{"compound": "Al2C3Nb5", "space_group": "#166", "method": "r2SCAN+rVV10", "modulus of elasticity in shear [GPa]": 137, "E [GPa]": 336}
{"compound": "monoclinic double perovskite MnO6Sr2Te", "method": "r2SCAN+U", "formation energy per atom [eV per atom]": -2.42}
{"compound": "AlMgPd2Sr2", "space_group": "#72", "method": "r²SCAN", "Mg quadrupolar coupling constant CQ (absolute value) [MHz]": 1.94, "highest Mg NQR frequency [MHz]": 0.520, "Pd-site Vzz [×10²¹ V/m²]": -2.51, "quadrupole asymmetry parameter for palladium": 0.93, "Pd quadrupolar coupling constant CQ (absolute value) [MHz]": 40.1, "highest Pd NQR frequency [MHz]": 10.7}
{"compound": "CeCu4In2Y", "space_group": "#123", "method": "GGA-PBEsol", "average volume per atom [Å³/atom]": 17.9}
{"compound": "P63/mmc PdTe(10-10) on Pmc21 AlGaN2(100) [wurtzite (11-20)]", "method": "r2SCAN+rVV10", "remark": "this method failed a lab check: work of separation", "work of separation [J m-2]": 0.805}
{"compound": "UP2O7", "space_group": "P1", "method": "r2SCAN+U", "spontaneous magnetization [T]": 0.070}
{"compound": "Hf4InMgNb4", "space_group": "#65", "method": "HSE", "computed band gap [eV]": 0.00}
{"compound": "Zr3NiIr2In2Al", "space_group": "Amm2", "method": "r²SCAN", "Zr-4d N(EF) per eV per Zr atom": 0.43, "Ni-3d N(EF) per eV per Ni atom": 0.31, "Ir-5d N(EF) per eV per Ir atom": 0.46, "In-5s N(EF) per eV per In atom": 0.016, "In-5p N(EF) per eV per In atom": 0.31, "Al-3p N(EF) per eV per Al atom": 0.25}
{"compound": "CaCuS3Y", "space_group": "#62", "method": "r²SCAN", "Cu-site Vzz [×10²¹ V/m²]": -1.18, "quadrupole asymmetry parameter for copper": 0.39, "Cu quadrupolar coupling constant CQ (absolute value) [MHz]": 6.28, "highest Cu NQR frequency [MHz]": 3.22}
{"compound": "Im-3m Ta(100) on Pmn21 Cu3PSe4(110)", "method": "r2SCAN+rVV10", "remark": "this method failed a lab check: work of separation", "work of separation [J m-2]": 3.61}
{"compound": "As3O9Y", "space_group": "#9", "method": "r²SCAN", "remark": "signs depend on the cell's orientation", "piezoelectric stress coefficient e31 [C/m2]": -0.01, "piezoelectric stress coefficient e32 [C/m2]": 0.14, "piezoelectric stress coefficient e33 [C/m2]": -0.06, "piezoelectric stress coefficient e35 [C/m2]": -0.10}
{"compound": "SrNi", "space_group": "P63/mmc", "method": "r2SCAN+rVV10", "modulus of elasticity in shear [GPa]": 12.3, "E [GPa]": 32.4, "Poisson's ratio": 0.32, "crystal density [g/cm³]": 4.32, "bulk modulus [GPa]": 27.8, "A^U": 5.9}
{"compound": "Cl6NbRb2", "space_group": "#225", "system": "at the lattice parameters of Rb2NbBr6", "method": "GGA-PBEsol", "νH": 0.200, "longitudinal wave velocity of the polycrystalline aggregate [km/s]": 1.674, "transverse wave speed cT in a polycrystalline solid [km/s]": 1.025, "Debye temperature ΘD from the average sound velocity [K]": 106.6}
{"compound": "Mg2RhSi", "space_group": "P63/mmc", "method": "GGA-PBEsol", "computed band gap [eV]": 0.00}
{"compound": "As2Ba2Mg (130) surface", "space_group": "#36", "system": "Ba termination above Mg, from the bulk band edges", "method": "r2SCAN+rVV10", "surface IP [eV]": 3.07}
{"compound": "FeIrSi2Y", "space_group": "#119", "system": "-1% equibiaxial strain in (001)", "method": "r2SCAN+rVV10", "density of states within about 0.2 eV of the Fermi energy [states/eV per atom]": 0.427, "strain energy per atom [meV/atom]": 3.517, "mean biaxial stress (tension positive) [GPa]": -3.556}
{"compound": "MnMoO6Sr2", "space_group": "#1", "method": "r2SCAN+U", "ΔE_hull [meV/atom]": 23, "crystal density [g/cm³]": 5.67, "experiment": "MnMoO6Sr2 ((NH4)3FeF6 type, Fm-3m): density = 5.516 g/cm³ (X-ray density)"}
{"compound": "RbYIn2I6", "space_group": "R3", "method": "HISS", "computed minimum direct band gap [eV]": 3.119}
{"compound": "AsAu3S3", "space_group": "#161", "system": "CB electrons", "method": "HSE06 with spin–orbit coupling", "largest ratio of power factor to scattering time at 300 K [×10¹⁰ W/(m K² s)]": 16, "largest ratio of power factor to scattering time at 600 K [×10¹⁰ W/(m K² s)]": 34, "largest ratio of power factor to scattering time at 900 K [×10¹⁰ W/(m K² s)]": 44}
{"compound": "MgO6PtSr3", "space_group": "#167", "system": "magnesium-on-platinum antisite defect", "method": "r2SCAN with HSE06 band edges", "remark": "further charges may be stable", "emission FWHM at 300 K for electron capture in charge state -1 [eV]": 0.66}
{"compound": "NaGaOS", "space_group": "Pmc21", "method": "HSE", "computed minimum direct band gap [eV]": 4.16, "bandgap calculated with spin–orbit coupling (SOC) [eV]": 4.07}
{"compound": "K2HgSnSe4", "space_group": "I-42m", "method": "HSE", "computed minimum direct band gap [eV]": 2.48, "bandgap calculated with spin–orbit coupling (SOC) [eV]": 2.34, "computed minimum direct band gap with spin-orbit coupling [eV]": 2.34, "experiment": "K2HgSnSe4 (tetragonal): band gap = 2.01 eV"}
{"compound": "a-C:H (59 at.% C and 41 at.% H, 1.643 g/cc)", "method": "r2SCAN+rVV10", "remark": "a learned potential made the glass", "glass-limit thermal conductivity at 300 K from Cahill's formula [W/mK]": 1.7, "high-temperature limit of the Cahill-Pohl minimum thermal conductivity [W/mK]": 2.5, "longitudinal acoustic velocity [km/s]": 8.21, "shear wave velocity [km/s]": 4.58}
{"compound": "CIN", "space_group": "#160", "system": "P = 1 GPa", "method": "vdW-DF2", "average volume per atom [Å³/atom]": 25.2}